{"formula": "BiN (bismuth nitride)", "sg": "C2/m", "xc": "rev-vdW-DF2", "unit cell volume [Å³]": 281.3, "number of formula units Z": 4}
{"formula": "TaVO₄F₂", "sg": "P1", "xc": "r2SCAN meta-GGA", "unit cell volume [Å³]": 122.7, "number of atoms in the cell": 8}
{"formula": "Fe-Pt compound FePt", "sg": "Pm-3m", "xc": "EAM (force field)", "remark": "not the ground state", "unit cell volume (Z = 1) [Å³]": 24.60, "volume per atom [Å³]": 12.30}
{"formula": "cubic BP", "xc": "DFT-LDA", "unit cell volume (8 atoms) [Å³]": 90.72}
{"formula": "simple cubic Sn", "xc": "GGA-PBE", "unit cell volume (1 atom) [Å³]": 29.24, "volume per atom [Å³]": 29.24}
{"formula": "GeSiO₄", "sg": "C2", "xc": "GGA-PBE", "unit cell volume [Å³]": 387.1, "number of formula units Z": 4}
{"formula": "Ti₂W₂CoPt₃Si₈", "sg": "C2/m", "xc": "GGA-PBEsol", "unit cell volume (32 atoms) [Å³]": 451.9, "volume per atom [Å³]": 14.12}
{"formula": "Cs2K5SbTe2", "sg": "I4/mmm", "xc": "HSE06+D3", "unit cell volume [Å³]": 803.6, "number of formula units Z": 2}
{"formula": "GeSi₂N₄", "sg": "Pnma", "xc": "r2SCAN meta-GGA", "unit cell volume (28 atoms) [Å³]": 295.7}
{"formula": "ScAgTe2", "sg": "P3m1", "xc": "GGA-PBEsol", "unit cell volume [Å³]": 112.4, "number of atoms in the cell": 4}
{"formula": "Hf₃Se₂ (hafnium selenide)", "sg": "I4/mmm", "xc": "DFT-LDA", "unit cell volume (10 atoms) [Å³]": 198.1, "volume per atom [Å³]": 19.81}
{"formula": "BVO₄", "sg": "I4₁/amd", "xc": "GGA-PBEsol", "unit cell volume (24 atoms) [Å³]": 189.9}
{"formula": "kyawthuite (BiSbO₄)", "sg": "C2/c", "xc": "r2SCANh", "unit cell volume [Å³]": 312.5, "number of formula units Z": 4}
{"formula": "Al3In2N2Sb3", "sg": "Cm", "xc": "GGA-PBEsol", "unit cell volume (Z = 2) [Å³]": 445.4}
{"formula": "HgH₄TeO₆", "sg": "Pna2₁", "xc": "r2SCAN+rVV10", "unit cell volume (Z = 4) [Å³]": 507.4, "volume per atom [Å³]": 10.57}
{"formula": "half-Heusler MgNiBi", "xc": "r2SCAN+rVV10", "unit cell volume [Å³]": 235.3, "number of formula units Z": 4, "volume per atom [Å³]": 19.61}
{"formula": "CaPd₂Sb₂ (calcium palladium antimonide)", "sg": "I4/mmm", "xc": "r2SCAN meta-GGA", "unit cell volume [Å³]": 228.7, "number of formula units Z": 2}
{"formula": "Sr-Ni-Cu compound SrNiCu₂", "sg": "R-3m", "xc": "optB86b-vdW", "unit cell volume (hexagonal axes, 12 atoms) [Å³]": 227.4}
{"formula": "Sr-Ca-Al compound Sr₄Ca₃Al₅", "sg": "P6₃/mmc", "xc": "r2SCAN+rVV10", "unit cell volume [Å³]": 751.7, "number of formula units Z": 2}
{"formula": "GaAlN₂ (gallium aluminum nitride)", "sg": "P3m1", "xc": "GGA-PBE", "unit cell volume (4 atoms) [Å³]": 44.89}
{"formula": "Pt-Au-In compound PtAu₂In", "sg": "P4/mmm", "xc": "r2SCAN meta-GGA", "unit cell volume [Å³]": 70.02, "number of atoms in the cell": 4}
{"formula": "SbAl₃As₄", "sg": "P3m1", "xc": "r2SCAN meta-GGA", "unit cell volume (8 atoms) [Å³]": 203.5, "volume per atom [Å³]": 25.43}
{"formula": "PtTe (platinum telluride)", "sg": "R-3m", "xc": "r2SCAN+D3(BJ)", "unit cell volume (hexagonal axes) [Å³]": 274.0, "number of formula units Z": 6}
{"formula": "Hf₂ZrCuN (hafnium zirconium copper nitride)", "sg": "P4/mmm", "xc": "r2SCAN+SOC", "unit cell volume [Å³]": 83.26, "number of atoms in the cell": 5}
{"formula": "HgCd₅O₆ (mercury cadmium oxide)", "sg": "C2/m", "xc": "r2SCAN meta-GGA", "unit cell volume [Å³]": 318.2, "number of formula units Z": 2}
{"formula": "Pd-Au-Sn compound PdAuSn₈", "sg": "C222", "xc": "MACE-MPA-0 (machine-learned potential)", "unit cell volume [Å³]": 507.9, "number of atoms in the cell": 20}
{"formula": "Y₂SiCrO₈", "sg": "I-4", "xc": "r2SCAN meta-GGA", "unit cell volume [Å³]": 272.8, "number of atoms in the cell": 24}
{"formula": "Mg₃Zn₂O₅ (magnesium zinc oxide)", "sg": "R-3m", "xc": "SevenNet-0 (machine-learned potential)", "unit cell volume (hexagonal axes, 30 atoms) [Å³]": 296.0}
{"formula": "Cu3Au-type NbIr₃", "xc": "SCAN", "unit cell volume (4 atoms) [Å³]": 57.26}
{"formula": "Zr16CrAs15", "sg": "Im-3m", "xc": "r2SCAN meta-GGA", "unit cell volume (Z = 2) [Å³]": 1304}
{"formula": "Co-Ni-Pt-Pd compound Co₂NiPt₇Pd₂", "sg": "I4mm", "xc": "GGA-PBEsol", "unit cell volume [Å³]": 333.7, "number of formula units Z": 2}
{"formula": "Ni-Pd-Zn compound NiPd₃Zn₂", "sg": "Cmmm", "xc": "r2SCAN meta-GGA", "unit cell volume [Å³]": 325.2, "number of formula units Z": 4}